Calculated properties

Sc3Ge (space group Cmcm) by r2SCAN → unit cell volume (Z = 4) 355.8 Å³
silver aluminium sulfide (AgAlS2) (space group Cmmm) by HSE06 → volume of the conventional unit cell (16 atoms) 367.2 Å³, volume per atom 22.95 Å³
C3H9ClGe (space group P21/m) by HSE06+D3 → cell volume (Z = 2) 320.2 Å³, volume per atom 11.44 Å³
chromium(III) fluoride (CrF3) (space group R-3c) by PBEsol → unit cell volume (hexagonal axes) 277.5 Å³, number of atoms in the cell 24, volume per atom 11.56 Å³
Al4In4NiZnF30 (space group P-1) by r2SCAN+rVV10 → cell volume 467.2 Å³, number of formula units Z 1, volume per atom 11.68 Å³
NiNa5O4 (space group Pbca) by r2SCAN+U → cell volume V 1103 Å³, number of atoms in the cell 80
AlCd4Ca5 (space group P4/mmm) by PET-OMAD-S (machine-learned potential) → volume of the conventional unit cell 263.5 Å³, number of formula units Z 1, volume per atom 26.35 Å³
epsilon-tantalum nitride (space group P-62m) by PBEsol → unit cell volume 67.27 Å³, number of atoms in the cell 6